Simulation summary

Formula, Symmetry, Theory, Result
Mg2Pt9Zn, P4/mmm, DFT (r2SCAN), plasma frequency 5.76 eV; rms Fermi velocity 4.49 ×10⁵ m/s; resistivity times mean free path 7.56 ×10⁻¹⁶ Ω m²; lowest plasma frequency 5.28 eV; highest plasma frequency 5.99 eV; resistivity times mean free path along best axis 7.08 ×10⁻¹⁶ Ω m²
ScAu2In, P4/mmm, DFT (r2SCAN), plasma frequency 5.53 eV; rms Fermi velocity 7.77 ×10⁵ m/s; resistivity times mean free path 13.2 ×10⁻¹⁶ Ω m²; lowest plasma frequency 5.17 eV; highest plasma frequency 5.70 eV; resistivity times mean free path along best axis 12.6 ×10⁻¹⁶ Ω m²
HfZr2, Pnma, DFT (r2SCAN), plasma frequency 3.75 eV; rms Fermi velocity 4.24 ×10⁵ m/s; resistivity times mean free path 15.7 ×10⁻¹⁶ Ω m²; lowest plasma frequency 3.43 eV; highest plasma frequency 4.08 eV; resistivity times mean free path along best axis 12.0 ×10⁻¹⁶ Ω m²
TbMnSi, Pnma, DFT (r2SCAN), plasma frequency 1.83 eV; rms Fermi velocity 1.86 ×10⁵ m/s; resistivity times mean free path 29.4 ×10⁻¹⁶ Ω m²; lowest plasma frequency 1.47 eV; highest plasma frequency 2.16 eV; resistivity times mean free path along best axis 21.4 ×10⁻¹⁶ Ω m²
Ba2Pt4CuGa3, P-4m2, DFT (r2SCAN), plasma frequency 4.31 eV; rms Fermi velocity 5.79 ×10⁵ m/s; resistivity times mean free path 16.2 ×10⁻¹⁶ Ω m²; lowest plasma frequency 2.77 eV; highest plasma frequency 4.91 eV; resistivity times mean free path along best axis 12.7 ×10⁻¹⁶ Ω m²
La4AsSe3, Pm-3m, r²SCAN+rVV10, plasma frequency 4.64 eV; rms Fermi velocity 7.05 ×10⁵ m/s; resistivity times mean free path 16.3 ×10⁻¹⁶ Ω m²
Sc3RhIn3Si2, P-62m, DFT (r2SCAN), plasma frequency 2.81 eV; rms Fermi velocity 4.41 ×10⁵ m/s; resistivity times mean free path 28.6 ×10⁻¹⁶ Ω m²; lowest plasma frequency 2.77 eV; highest plasma frequency 2.87 eV; resistivity times mean free path along best axis 23.9 ×10⁻¹⁶ Ω m²
Ba5Pd2Sn, I4/mcm, DFT (r2SCAN), plasma frequency 1.53 eV; rms Fermi velocity 2.10 ×10⁵ m/s; resistivity times mean free path 48.1 ×10⁻¹⁶ Ω m²; lowest plasma frequency 1.20 eV; highest plasma frequency 1.67 eV; resistivity times mean free path along best axis 39.7 ×10⁻¹⁶ Ω m²